Simulation summary

Ca2CrRe2O12 [Pbcn] | r2SCAN | formation energy from the elements: -2.26 eV atom⁻¹